DFT results

Mg2Zn3S4Se (Imm2); GGA-PBEsol; cell volume V 422.6 Å³; number of atoms in the cell 20
hexagonal Li1 Ni6 Si4 (P-6m2); r²SCAN; unit cell volume (Z = 1) 130.6 Å³
PbTa2O6 (P-31m); r2SCAN+rVV10; volume of the conventional unit cell 128.8 Å³; number of atoms in the cell 9; volume per atom 14.31 Å³
Sr2PbO4 (Pbam); HSE; conventional cell volume 217.8 Å³; number of formula units Z 2